r²SCAN gives tetragonal SrAu2Sn2 (P4/nmm) a unit cell volume of 251.9 Å³, a number of atoms in the cell of 10 and a volume per atom of 25.19 Å³. r²SCAN predicts that Cs2Pt3Se4 (Fmmm) has a unit cell volume of 1079 Å³ and a number of atoms in the cell of 36. HSEsol gives hexagonal KNa2Be3Sb3 (P-6m2) a unit cell volume (Z = 1) of 216.3 Å³ and a volume per atom of 24.03 Å³. r²SCAN predicts that clausthalite (PbSe) has a unit cell volume of 235.8 Å³ and a number of atoms in the cell of 8. r²SCAN predicts that orthorhombic Cu2HgSiSe2Te2 (Fmm2) has a unit cell volume (Z = 4) of 809.8 Å³ and a volume per atom of 25.31 Å³. GGA-PBEsol gives monoclinic ordered Sn0.25Ge0.125Si0.625 (Cm) a unit cell volume (16 atoms) of 376.2 Å³ and a volume per atom of 23.51 Å³. GGA-PBEsol gives hexagonal Ag3Ge (P63/mmc) a unit cell volume of 134.2 Å³, a number of formula units Z of 2 and a volume per atom of 16.78 Å³. r²SCAN gives TaNbW2 (P4mm) a unit cell volume of 67.46 Å³ and a number of formula units Z of 1. r2SCAN+rVV10 gives tetragonal WSiO4 (I41md) a unit cell volume of 224.4 Å³ and a number of atoms in the cell of 24. PET-OMat-S (machine-learned potential) predicts that tetragonal Mn4VFeGe2N2 (I422) has a unit cell volume of 222.4 Å³ and a number of formula units Z of 2. LDA predicts that rhombohedral V3W2 (R-3m) has a unit cell volume (hexagonal axes, 15 atoms) of 204.6 Å³. r²SCAN predicts that monoclinic Pa2Np2S7 (Cm) has a unit cell volume of 486.4 Å³ and a number of formula units Z of 2. r²SCAN gives orthorhombic Ta3WO8 (Cmmm) a unit cell volume of 278.7 Å³, a number of atoms in the cell of 24 and a volume per atom of 11.61 Å³. PBE+D3(BJ) gives trigonal WNbSSe3 (P3m1) a unit cell volume of 119.0 Å³ and a number of formula units Z of 1. MACE-MPA-0 (machine-learned potential) gives monoclinic NbRu2Pt (C2/m) a unit cell volume (Z = 2) of 121.8 Å³. r²SCAN gives monoclinic Sr2Mg2P3 (C2/m) a unit cell volume (28 atoms) of 672.0 Å³. MACE-MPA-0 (machine-learned potential) predicts that tetragonal WNi4 (I4/m) has a unit cell volume of 117.7 Å³ and a number of atoms in the cell of 10. PET-OMat-S (machine-learned potential) predicts that triclinic MnFeAu4Pd3 (P1) has a unit cell volume of 144.7 Å³, a number of atoms in the cell of 9 and a volume per atom of 16.07 Å³. r2SCAN+rVV10 gives monoclinic Cu2SnPS4F (P21) a unit cell volume (36 atoms) of 668.5 Å³ and a volume per atom of 18.57 Å³. r²SCAN predicts that Ag6Mo2O7IF3 (P3m1) has a unit cell volume of 299.6 Å³, a number of formula units Z of 1 and a volume per atom of 15.77 Å³. PET-MAD-S 1.6 (machine-learned potential) gives orthorhombic Zn3Si (Pmm2) a unit cell volume (4 atoms) of 59.41 Å³ and a volume per atom of 14.85 Å³. LDA predicts that tetragonal Zn2CdHgSe4 (P-42m) has a unit cell volume (8 atoms) of 194.5 Å³. r²SCAN gives monoclinic Tl2AgPu3O12 (C2/m) a unit cell volume of 601.6 Å³ and a number of formula units Z of 2. r²SCAN gives tetragonal Sc2BiO2 (I4/mmm) a unit cell volume (10 atoms) of 171.1 Å³.